Computed values

| Formula | Theory | Remark | Allen-Feldman thermal conductivity (600 K) [W/(m K)] |
|---|---|---|---|
| melt-quenched amorphous Si0.86Y0.14O0.397N1.022 | r2SCAN+rVV10 | a learned potential made the glass; this method failed its lab check; its conductivities tend to be low | 1.37 |